Simulation summary

Pb5S4Se (space group P-1) | PET-OMat-S (machine-learned potential) | cell volume (10 atoms) 276.5 Å³
Ca2(C2)(CN2) (space group C2/m) | PBEsol | unit cell volume 210.3 Å³ | number of formula units Z 2 | volume per atom 15.02 Å³
C2H12Ga2N2 (space group No. 14) | rVV10 | conventional cell volume (Z = 2) 340.8 Å³
ScAg3As2O8 (space group No. 12) | r2SCAN | unit cell volume (Z = 2) 375.5 Å³ | volume per atom 13.41 Å³
Zn4N2BrCl (space group No. 4) | r2SCAN | conventional cell volume 279.8 Å³ | number of formula units Z 2
In4NAs3 (space group No. 25) | HSE06 | unit cell volume 196.5 Å³ | number of formula units Z 1
W-Al compound WAl5 (space group No. 182) | PBE | cell volume V (Z = 2) 185.6 Å³
Li2VO2F (space group No. 164) | r2SCAN+U | cell volume V 52.02 Å³ | number of formula units Z 1
La-Ga-Al-Tl compound La8Ga6AlTl (space group No. 42) | PET-MAD-S 1.6 (machine-learned potential) | unit cell volume (Z = 4) 1826 Å³ | volume per atom 28.53 Å³
In2Ga2TeSe5 (space group No. 8) | r2SCAN+D3(BJ) | conventional cell volume 535.3 Å³ | number of formula units Z 2 | volume per atom 26.76 Å³
Ru-Ag-Cu compound RuAg3Cu4 (space group No. 10) | r2SCAN | unit-cell volume 112.1 Å³ | number of formula units Z 1
Li4PdPt3H4 (space group P4mm) | vdW-DF-cx | unit cell volume (Z = 1) 115.0 Å³
C22H16N2 (space group No. 14) | r2SCAN+D3(BJ) | unit cell volume (80 atoms) 787.8 Å³ | volume per atom 9.847 Å³
rock-salt SnTe | vdW-DF-cx | cell volume V 251.4 Å³ | number of formula units Z 4
Ti-Cr-Mo-Pt compound Ti4CrMoPt2 (space group No. 123) | PET-OMat-S (machine-learned potential) | unit-cell volume (8 atoms) 122.4 Å³ | volume per atom 15.30 Å³
LaSbTe (space group No. 129) | r2SCAN | cell volume (Z = 2) 189.5 Å³